## Au5Sb in R32
MACE-MPA-0 (machine-learned potential) results
volume of the unit cell (hexagonal axes): 346.7 Å³
number of atoms in the cell: 18

## Zr4Sc5N10 in C2/m
r2SCAN meta-GGA results
volume of the unit cell (Z = 2): 461.7 Å³
volume per atom: 12.15 Å³

## Zn3HgS3Te in P3m1
r²SCAN-L results
unit cell volume (8 atoms): 185.5 Å³

## Hg2CuLa in Cmcm
PET-MAD-S 1.6 (machine-learned potential) results
unit-cell volume (Z = 4): 375.2 Å³

## PtGaAlTl6O8 in F-43m
DFT (PBEsol) results
unit cell volume (68 atoms): 1084 Å³

## InHgLa6C2 in P4/mmm
DFT (PBEsol) results
conventional cell volume: 272.6 Å³
number of formula units Z: 1

## ScRh2B2C in I4/mmm
r2SCAN meta-GGA results
unit cell volume: 140.9 Å³
number of atoms in the cell: 12

## cubic perovskite CaCsF3 in Pm-3m
MACE-MPA-0+D3(BJ) (machine-learned potential) results
volume of the conventional unit cell (Z = 1): 94.79 Å³

## Ge2MgS2Te in P-3m1
MACE-MPA-0 (machine-learned potential) results
unit cell volume (Z = 1): 132.9 Å³

## Cr3GeO8 in Pmmm
PET-OMat-S (machine-learned potential) results
volume of the unit cell: 119.0 Å³
number of formula units Z: 1

## TlNaCl4 in I-42m
r²SCAN+rVV10 results
cell volume V (12 atoms): 336.0 Å³
volume per atom: 28.00 Å³

## PdMn in P4/mmm
r2SCAN meta-GGA results
unit cell volume (2 atoms): 29.75 Å³

## Ba2P3 in P2_1/c
r²SCAN+rVV10 results
conventional cell volume (40 atoms): 1126 Å³
volume per atom: 28.14 Å³

## ZrHfCN in P4/mmm
DFT (PBEsol) results
cell volume: 48.16 Å³
number of formula units Z: 1

## Zr3VIn2C2 in P3m1
r2SCAN meta-GGA results
volume of the conventional unit cell: 137.1 Å³
number of atoms in the cell: 8

## Hf4O5N2 in I4cm
r2SCAN meta-GGA results
unit cell volume (88 atoms): 1026 Å³

## Pt3As2P4 in Pbca
r2SCAN meta-GGA results
unit-cell volume: 591.8 Å³
number of formula units Z: 4

## BiMgLi2 in P4/mmm
PET-OMat-S (machine-learned potential) results
unit cell volume: 84.88 Å³
number of formula units Z: 1

## PbTiS2 in R-3m
DFT (PBEsol) results
volume of the unit cell (hexagonal axes, Z = 3): 255.6 Å³

## Be2LiBO4 in Pmn2_1
DFT (PBE) results
unit-cell volume (16 atoms): 114.7 Å³
volume per atom: 7.170 Å³

## Cs3LaSc2S6 in Cm
PET-MAD-S 1.6+D3(BJ) (machine-learned potential) results
cell volume: 664.0 Å³
number of formula units Z: 2

## SnGe3 in R3m
DFT (PBEsol) results
volume of the unit cell (hexagonal axes, 12 atoms): 309.2 Å³

## Ru2TaSi in P4/mmm
r2SCAN meta-GGA results
volume of the conventional unit cell (Z = 1): 56.00 Å³

## K4MnO3I2 in P21/m
r²SCAN+rVV10 results
unit-cell volume: 583.8 Å³
number of atoms in the cell: 20

## CrAsS3 in C2/m
r²SCAN+rVV10 results
volume of the unit cell: 837.6 Å³
number of formula units Z: 8

## MgCu32Sr15O32 in C2
B3LYP results
unit cell volume: 2480 Å³
number of atoms in the cell: 160

## rock-salt ZrC
LAK results
volume of the conventional unit cell: 106.9 Å³
number of atoms in the cell: 8
volume per atom: 13.36 Å³

## Ga4In2Ca3 in C2/m
r2SCAN meta-GGA results
unit cell volume (18 atoms): 428.4 Å³

## AlAg6In in P4/mmm
SevenNet-l3i5 (machine-learned potential) results
unit cell volume: 145.7 Å³
number of formula units Z: 1
volume per atom: 18.21 Å³

## Ag2Li6B in Fm-3m
DFT (PBEsol) results
volume of the unit cell: 545.3 Å³
number of atoms in the cell: 36

## In2NiPd in Fm-3m
r2SCAN meta-GGA results
unit cell volume: 262.1 Å³
number of formula units Z: 4

## Ni2H in R-3m
r2SCAN meta-GGA results
unit cell volume (hexagonal axes, 18 atoms): 145.3 Å³